Simulation summary

compound	space group	theory	optical reflectivity R at 450 nm [%]	optical reflectivity R at 550 nm [%]	optical reflectivity R at 633 nm [%]	optical reflectivity R at 650 nm [%]
Al1 Ga2 Pd1 Sc4	R-3m	r2SCAN	46	50	51	51
Mg1 Ni4 Sn3 Y2	P-4m2	r2SCAN	38	44	55	57
Ba1 Si1	Cmcm	r2SCAN	41	37	41	41
Al2 Ba2 Ca1 Pt7	R-3m	r2SCAN	52	56	56	56
Ir2 Mg1 Sn1	P4/mmm	r2SCAN	46	49	50	50
Mn1 Ru2 Ti1	Fm-3m	r2SCAN	60	56	54	54
Mg6 Zn5	C2/m	r2SCAN	79	81	82	82
Sr2Rh5Ge4	Fmmm	r2SCAN	41	50	53	54
Cu6Al	R-3	r2SCAN	55	67	81	83
In1 Ni4 Sn6	I-42m	r2SCAN	55	55	57	57
Ca1 Cu1 Mg6 O8	P4/mmm	r2SCAN+U	9	7	7	6
MgIn5	P4/mmm	r2SCAN	90	90	90	90